DFT results

With r2SCAN, we obtain for Sn3MgSc2 (C2/c) a Sc 3d projected DOS at the Fermi level (states/eV per Sc atom) of 0.65, a Sn 5s projected DOS at the Fermi level (states/eV per Sn atom) of 0.026 and a Sn 5p projected DOS at the Fermi level (states/eV per Sn atom) of 0.33.